FePd6Bi (space group P4/mmm)
functional: r²SCAN
ΔE_hull: 13 meV per atom
E_coh: 4.13 eV/atom
total DOS at the Fermi energy: 0.39 per eV per atom
bare electronic specific heat coefficient γ: 7.28 mJ/(mol K²)
crystallographic density Dx: 11.86 g/cm³
E_form (SOC): -0.161 eV/atom

MoVP (space group P-62m), lattice parameters set to NbVP values
functional: PBEsol+DMFT
coefficient of the T-linear term in the electronic heat capacity: 8.163 mJ/(mol K²)

ScCo2ZnGe2 (space group P-3m1)
functional: r²SCAN
ΔE_hull: 54 meV per atom
E_coh: 4.13 eV/atom
total DOS at the Fermi energy: 0.54 per eV per atom
bare electronic specific heat coefficient γ: 7.68 mJ/(mol K²)
crystallographic density Dx: 7.19 g/cm³

Sr2Au6InAl (space group C2/m)
functional: r²SCAN
ΔE_hull: 91 meV per atom
E_coh: 3.57 eV/atom
total DOS at the Fermi energy: 0.41 per eV per atom
bare electronic specific heat coefficient γ: 9.8 mJ/(mol K²)
crystallographic density Dx: 10.3 g/cm³
E_form (SOC): -0.560 eV/atom

PbSi5C6 (space group C222)
functional: r²SCAN
frequency of the lowest Γ-point optical mode (negative values denote imaginary frequencies): 164.1 cm-1
directionally averaged linear coefficient of thermal expansion (CTE) at 300 K: 2.863 ppm/°C
Grüneisen parameter at 300 K: 0.815
Cp at 300 K: 175.7 J/(mol K)
S_298.15: 129.2 J/(mol K)

Zn3HfPN5 (space group Cm)
functional: PET-MAD, harmonic, at constant volume, on a structure that the potential relaxed and DFT didn't
harmonic heat capacity at 298 K by a learned potential: 177 J/(mol K)

La2RuAu (space group P2/m)
functional: r²SCAN
ΔE_hull: 62 meV per atom
E_coh: 4.91 eV/atom
total DOS at the Fermi energy: 0.52 per eV per atom
bare electronic specific heat coefficient γ: 4.92 mJ/(mol K²)
crystallographic density Dx: 9.60 g/cm³
E_form (SOC): -0.514 eV/atom

Sc3Co2Si4 (space group C2/m)
functional: r²SCAN
ΔE_hull: 24 meV per atom
E_coh: 5.23 eV/atom
total DOS at the Fermi energy: 0.54 per eV per atom
bare electronic specific heat coefficient γ: 11.43 mJ/(mol K²)
crystallographic density Dx: 4.41 g/cm³

VMo2C2 (space group R-3m)
functional: r2SCAN, harmonic
band-edge frequency ratio f_upper/f_lower of the first phononic bandgap calculated with r2SCAN (1 if no gap exists): 1.84
zero-point energy (r2SCAN): 67.0 meV per atom
vib. entropy (298 K, r2SCAN): 97.0 J/(mol K)

a-Al21.1B16.8Si5.2O37.1N20
functional: r2SCAN+rVV10
remark: a learned potential made the glass
S_vib at T = 300 K: 1.38 k_B per atom
energy of zero-point motion: 111 meV per atom

Sr2Mn12P7 (space group P-6)
functional: r²SCAN
ΔE_hull: 70 meV per atom
E_coh: 3.79 eV/atom
total DOS at the Fermi energy: 0.52 per eV per atom
bare electronic specific heat coefficient γ: 25.8 mJ/(mol K²)
crystallographic density Dx: 5.48 g/cm³

spinel CuCo2Se4
functional: r²SCAN
ΔE_hull: 0.0 meV per atom
E_coh: 3.71 eV/atom
total DOS at the Fermi energy: 0.48 per eV per atom
bare electronic specific heat coefficient γ: 7.91 mJ/(mol K²)
crystallographic density Dx: 6.70 g/cm³

CuSe2 (space group P63/mmc)
functional: r²SCAN
ΔE_hull: 29 meV per atom
E_coh: 3.09 eV/atom
total DOS at the Fermi energy: 0.48 per eV per atom
bare electronic specific heat coefficient γ: 3.42 mJ/(mol K²)
crystallographic density Dx: 5.91 g/cm³

LiLaPd6B (space group F-43m), element: Li
functional: r2SCAN, harmonic, at constant volume
constant-volume heat capacity at 298 K (r2SCAN, harmonic approximation): 207.0 J/(mol K)

IrIn6Bi2 (space group Amm2)
functional: r2SCAN+rVV10
ΔE_hull: 54 meV per atom
E_coh: 3.26 eV/atom
total DOS at the Fermi energy: 0.44 per eV per atom
bare electronic specific heat coefficient γ: 9.36 mJ/(mol K²)
crystallographic density Dx: 9.46 g/cm³
E_form (SOC): -0.076 eV/atom

ScNbInC (space group P-3m1)
functional: PBEsol+DMFT
coefficient of the T-linear term in the electronic heat capacity: 4.820 mJ/(mol K²)

Pt3Ni2Au (space group P4/mmm)
functional: PBEsol+DMFT
coefficient of the T-linear term in the electronic heat capacity: 39.768 mJ/(mol K²)

LiTi2(PO4)3 (space group R-3c)
functional: r²SCAN
constant-volume heat capacity at 50 K: 41 J/(mol K)
constant-volume heat capacity at 100 K: 115 J/(mol K)
constant-volume heat capacity at 200 K: 225 J/(mol K)
constant-volume heat capacity at 298 K: 292 J/(mol K)
constant-volume heat capacity at 600 K: 387 J/(mol K)
constant-volume heat capacity at 1000 K: 423 J/(mol K)

Zr3Si (space group Pnma)
functional: r²SCAN
ΔE_hull: 69 meV per atom
E_coh: 5.99 eV/atom
total DOS at the Fermi energy: 0.83 per eV per atom
bare electronic specific heat coefficient γ: 7.84 mJ/(mol K²)
crystallographic density Dx: 5.99 g/cm³

Ti5Bi4 (space group I4/m)
functional: r²SCAN
ΔE_hull: 0.0 meV per atom
E_coh: 3.88 eV/atom
total DOS at the Fermi energy: 0.54 per eV per atom
bare electronic specific heat coefficient γ: 11.34 mJ/(mol K²)
crystallographic density Dx: 8.28 g/cm³
E_form (SOC): -0.227 eV/atom

SrRuZn3 (space group C2/m)
functional: r²SCAN
ΔE_hull: 43 meV per atom
E_coh: 2.66 eV/atom
total DOS at the Fermi energy: 0.22 per eV per atom
bare electronic specific heat coefficient γ: 2.60 mJ/(mol K²)
crystallographic density Dx: 6.56 g/cm³

LaPdGa2 (space group R-3m)
functional: r²SCAN
ΔE_hull: 59 meV per atom
E_coh: 4.22 eV/atom
total DOS at the Fermi energy: 0.46 per eV per atom
bare electronic specific heat coefficient γ: 4.36 mJ/(mol K²)
crystallographic density Dx: 7.45 g/cm³

Y4SiAs2S (space group P2/m)
functional: r²SCAN
ΔE_hull: 35 meV per atom
E_coh: 5.43 eV/atom
total DOS at the Fermi energy: 0.12 per eV per atom
bare electronic specific heat coefficient γ: 2.24 mJ/(mol K²)
crystallographic density Dx: 4.89 g/cm³

SbTeSe4 (space group P2/m)
functional: r2SCAN+rVV10, harmonic, at constant volume
constant-volume heat capacity at 298 K (r2SCAN, harmonic approximation): 145.2 J/(mol K)

Mo2AlC MAX phase (space group P63/mmc)
functional: PBEsol+DMFT
coefficient of the T-linear term in the electronic heat capacity: 4.888 mJ/(mol K²)

rutile HfO2 (space group P42/mnm)
functional: r2SCAN, quasi-harmonic to first order, at constant pressure, with the electrons' part, if any
Cp(300 K) from r2SCAN: 58.2 J/(mol K)
experiment: HfO2 (phase not stated): heat capacity = 60.25 J/(mol K) (298.15 K)

PtCd3 (space group P4/mmm)
functional: PBEsol
frequency of the lowest Γ-point optical mode (negative values denote imaginary frequencies): 51.43 cm-1
directionally averaged linear coefficient of thermal expansion (CTE) at 300 K: 19.75 ppm/°C
Cp at 300 K: 103.00 J/(mol K)
S_298.15: 187.16 J/(mol K)

La3Ni3Bi (space group P63/m)
functional: r²SCAN
ΔE_hull: 14 meV per atom
E_coh: 4.56 eV/atom
total DOS at the Fermi energy: 0.47 per eV per atom
bare electronic specific heat coefficient γ: 7.77 mJ/(mol K²)
crystallographic density Dx: 7.67 g/cm³
E_form (SOC): -0.556 eV/atom

C6H8MnO4S2 (space group P21212)
functional: r2SCAN+rVV10
vibrational contribution to the entropy at 50 K: 25 J/(mol K)
vibrational contribution to the entropy at 100 K: 78 J/(mol K)
vibrational contribution to the entropy at 200 K: 174 J/(mol K)
vibrational contribution to the entropy at 298 K: 254 J/(mol K)
vibrational contribution to the entropy at 600 K: 458 J/(mol K)
vibrational contribution to the entropy at 1000 K: 655 J/(mol K)

ordered ZnSe0.2S0.8 (space group P3m1)
functional: r²SCAN
vibrational contribution to the entropy at 50 K: 6.8 J/(mol K)
vibrational contribution to the entropy at 100 K: 20.2 J/(mol K)
vibrational contribution to the entropy at 200 K: 44.2 J/(mol K)
vibrational contribution to the entropy at 298 K: 61.6 J/(mol K)
vibrational contribution to the entropy at 600 K: 94.8 J/(mol K)
vibrational contribution to the entropy at 1000 K: 120.0 J/(mol K)

Co3PdNi (space group R3m)
functional: PBEsol+DMFT
coefficient of the T-linear term in the electronic heat capacity: 72.65 mJ/(mol K²)

MgIn2P2 (space group P63/mmc)
functional: r²SCAN
constant-volume heat capacity at 50 K: 37.5 J/(mol K)
constant-volume heat capacity at 100 K: 76.5 J/(mol K)
constant-volume heat capacity at 200 K: 107.5 J/(mol K)
constant-volume heat capacity at 298 K: 116.5 J/(mol K)
constant-volume heat capacity at 600 K: 122.5 J/(mol K)
constant-volume heat capacity at 1000 K: 124.0 J/(mol K)